Simulation summary

Calculations on Fe(110) on WO3(001) (monoclinic tungsten trioxide structure) with r2SCAN+rVV10 with HSE06 band edges yield a Φ_Bn of 0.07 eV.
With PBEsol+DMFT, we obtain for HfNbCGe in P-3m1 (+1.2% biaxial strain in the (11-20) plane) a largest lasting magnetic moment of any d shell in the paramagnetic regime of 0.103 μB, a largest instantaneous d-electron local moment of 1.692 μB and a mass enhancement m*/m of 1.037.
Calculations on monoclinic In6AsP2Sb3 in No. 12 with DFT-PBEsol yield a N(E) within ~0.4 eV of E_F of 0.463 states/eV per atom.
Calculations on Sr2NiPd3Ge4 in P-4m2 with DFT (r2SCAN) yield a width of the photon-energy range with hyperbolic dispersion of 0.00 eV and an interband ε_2 averaged over 800–2500 nm of 36.
With r2SCAN+rVV10, we obtain for RbNaCdSe2 in P3m1 an energy above hull (E_hull) of 36 meV/atom, an atomisation energy per atom of 2.85 eV per atom and a crystallographic density D_x of 4.29 g/cm3.
Calculations on TiRuAl2 in F-43m with DFT (r2SCAN) yield a bulk modulus K of 174 GPa.
With HSE06+BSE, we obtain for MoO3-II a binding energy E_bind of the lowest momentum-direct exciton of 1.180 eV, an E_opt (first bright exciton) of 2.980 eV and a refractive index at λ = 589 nm from the Bethe–Salpeter equation of 2.452. In experiments on MoO3 (Pnma), the refractive index is 2.3.
With r2SCAN+rVV10, we obtain for triclinic C15H13F2NO4 in No. 2 an electron effective mass for density of states calculations of 5.1 m0, a CB effective density of states at 300 K of 2.9e+20 cm^-3, an energy of the next conduction band above the lowest one of 0.08 eV, a hole effective mass of 7.0 m0, a hole DOS mass m_dh of 6.4 m0 and a 300 K effective density of valence-band states N_V of 4.1e+20 cm^-3.